| crystal | space group | theory | result |
|---|---|---|---|
| MgCu₂SiTe₄ | No. 82 | r2SCAN+rVV10 | conventional cell volume 439.4 Å³; number of atoms in the cell 16 |
| Mg₂SiO₄ | No. 139 | DFT-PBE | unit-cell volume 131.5 Å³; number of atoms in the cell 14 |
| Ge₁₁Sn | No. 8 | DFT-PBEsol | conventional cell volume 573.0 Å³; number of formula units Z 2; volume per atom 23.87 Å³ |
| ScBiO2S | Cmcm | DFT-PBEsol | volume of the unit cell 315.2 Å³; number of atoms in the cell 20 |
| TaNbO2I4 | Cm | rVV10 | conventional cell volume 439.5 Å³; number of formula units Z 2; volume per atom 27.47 Å³ |
| Ti2VSn | P4/mmm | r2SCAN+rVV10 | unit cell volume 67.28 Å³; number of formula units Z 1 |
| pyrochlore Sc₂Si₂O₇ | No. 227 | DFT-r2SCAN | volume of the unit cell (Z = 8) 800.8 Å³ |
| SnB₂O₃Br₂ | No. 157 | SCAN+rVV10 | volume of the unit cell 130.5 Å³; number of formula units Z 1 |